DFT results

CdI₄Li₂ [P4̄2m] was studied in TASK, where its computed E_gap equals 4.11 eV.

Within r2SCAN with HSE06 band edges, Nb on W's site in SrWO4 [P4/nbm] is found to have a transition level (+1/−1) above Ev of 1.64 eV and a transition level (+1/−1) below Ec of 3.70 eV.